Simulation summary

Tb2Fe17C3 [R-3m] by r2SCAN → net moment without 4f moments 41.88 μB per formula unit, magnetisation without 4f moments 1.78 T, spin polarisation at Fermi level percent without 4f moments 36
Pr6RuBr10 [P-1] by r2SCAN+rVV10 → net moment without 4f moments 0.00 μB per formula unit